Crystal	Symmetry	Theory	Calculated onset above band gap [eV]	Onset of direct absorption at 10 per μm [eV]	Direct absorption at 589 nm [per μm]	Efficiency of an ideal solar cell 0.5 μm thick by direct absorption [%]
C$_3$Mn$_2$O$_9$	P$\bar{1}$, #2	r2SCAN+U shifted to the HSE06 gap	0.15	2.67	0.00	10.3